double perovskite Ba2ZnUO6
functional: HSE
unit cell volume: 590.7 Å³
number of atoms in the cell: 40

Lu2SbBi (space group R-3m)
functional: MACE-MPA-0 (machine-learned potential)
conventional cell volume (hexagonal axes): 348.0 Å³
number of atoms in the cell: 12

SrCdZnSi2 (space group I-4m2)
functional: HSE12s
conventional cell volume: 211.5 Å³
number of formula units Z: 2

W3ReSe8 (space group P-6m2, #187)
functional: PBE+D3(BJ)
unit cell volume: 236.6 Å³
number of atoms in the cell: 12
volume per atom: 19.72 Å³

RbAuTe (space group Pmma, #51)
functional: r2SCAN+rVV10
unit cell volume: 212.5 Å³
number of formula units Z: 2
volume per atom: 35.42 Å³

Ta2In3 (space group P4/m, #83)
functional: HISS
unit-cell volume: 196.6 Å³
number of atoms in the cell: 10

La8AsTe4S3 (space group R-3m, #166)
functional: r2SCAN+rVV10
cell volume V (hexagonal axes, 48 atoms): 1434 Å³
volume per atom: 29.88 Å³

SnSiAs2 (space group P3m1)
functional: LAK
unit-cell volume: 110.0 Å³
number of formula units Z: 1
volume per atom: 27.51 Å³

selenium (space group C2/m, #12)
functional: PET-MAD-S 1.6 (machine-learned potential)
remark: doubtful: it relaxed to a cell whose proportions differ from the given one's by over 8%
unit cell volume (6 atoms): 139.9 Å³

CsNa2P (space group Fm-3m, #225)
functional: DFT-LDA
unit-cell volume: 404.1 Å³
number of atoms in the cell: 16

Ir2WO6 (space group P321, #150)
functional: r2SCAN+U
volume of the conventional unit cell (27 atoms): 288.6 Å³

LiSb3O4F2 (space group Amm2, #38)
functional: r²SCAN
cell volume V: 315.1 Å³
number of formula units Z: 2